According to r2SCAN, a (100) slab of tetragonal TaTi (P4/nmm, no. 129) (11.4 Å thick film) has a mean distance to the nearest neighbour of 2.774 Å, a distance between the film's outermost nuclei of 9.690 Å and a shortest distance between two atoms of 2.721 Å.